First-principles data

Q: What does r2SCAN+rVV10 give for La6Sn2Te3Se (C2/m)?
A: The calculated band gap with spin-orbit coupling is 0.00 eV.

Task: estimate the DD-RSH-CAM result for a N interstitial defect (N$_{i}$) in hafnon (HfSiO$_4$).
Answer: transition level above valence band (+5/+3) 1.47 eV, transition level below conduction band (+5/+3) 7.44 eV, transition level above valence band (0/-1) 4.30 eV, transition level below conduction band (0/-1) 4.62 eV, transition level above valence band (-1/-3) 6.09 eV and transition level below conduction band (-1/-3) 2.83 eV

Q: What does rVV10 give for CuFePb (P4/nmm)?
A: The formation energy is 0.29 eV per atom.

Task: estimate the WC result for BiCrF6 (R-3) (remark: doubtful: it relaxed to a cell whose proportions differ from the given one's by over 8%).
Answer: magnetic moment 0.38 μB per atom

Task: estimate the EAM (force field) result for orthorhombic Fe1 Ni1 Ti4 (No. 65).
Answer: volume 15.2 Å³ per atom

Q: What does r2SCAN+U give for triclinic Fe14 O15 (No. 2)?
A: The mean on site force constant (Fe) is 160 N/m and the mean on site force constant (O) is 151 N/m.

Q: What does r2SCAN+rVV10 give for amorphous In41Si24Sn23Mg12 oxide (remark: a learned potential made the glass)?
A: The Cahill-Pohl minimum thermal conductivity at 300 K is 0.92 W/(m K), the Cahill-Pohl minimum thermal conductivity at high temperature is 1.0 W/(m K), the longitudinal speed of sound is 4.97 km/s and the transverse speed of sound is 2.58 km/s.

Task: estimate the r2SCAN+SOC result for orthorhombic Cu3 S2 Se2 V1 (No. 35).
Answer: r2SCAN gap with the coupling 1.02 eV

Q: What does DFT-r2SCAN give for La4NiAl12 (Im-3m)?
A: The colour CIELAB (L*) is 82, the colour CIELAB (a*) is 2, the colour CIELAB (b*) is -3 and the colour CIELAB (C*) is 4.

Task: estimate the r2SCAN+rVV10 result for triclinic C$_8$H$_7$Cl$_2$N$_3$S (No. 2).
Answer: elastic constant (C45) -1.4 GPa, elastic constant (C46) -4.4 GPa and elastic constant (C56) 0.3 GPa

Q: What does DFT-HSE06 give for Cs3SrSn2Cl9 (P-3m1)?
A: The calculated least direct gap is 3.06 eV, the calculated band gap with spin-orbit coupling is 2.87 eV and the calculated least direct gap with spin-orbit coupling is 2.87 eV.

Q: What does DFT-PBEsol give for a (010)-oriented surface of orthorhombic Ba1 Cl2 O6 (No. 43) (thickness t = 13.3 Å)?
A: The surface ionization energy is 7.24 eV.

Q: What does DFT-PBEsol give for orthorhombic Cl1 F3 Pd1 Rb2 (No. 38) (remark: without LO-TO splitting)?
A: The highest zone-center phonon is 511 cm⁻¹.

Q: What does DFT-PBEsol give for rhombohedral Ga3 V1 Zn3 (No. 166)?
A: The phonon-limited resistivity at 300 K is 13.8 μΩ cm.

Task: estimate the DFT-r2SCAN result for spinel Na$_2$MoO$_4$.
Answer: field gradient Vzz (Na) 1.01 ×10²¹ V/m², field gradient's asymmetry (Na) 0.00, quadrupole coupling size (Na) 2.53 MHz, highest NQR line (Na) 1.27 MHz, field gradient Vzz (Mo) 0.00 ×10²¹ V/m² and field gradient Vzz (O) 2.55 ×10²¹ V/m²

Task: estimate the DFT-HSE06 result for ScSe (P63/mmc) (on the lattice of ScTe).
Answer: density of states within about 0.2 eV of the Fermi level 0.424 states/eV per atom and mean Fermi velocity 4.954 10⁵ m/s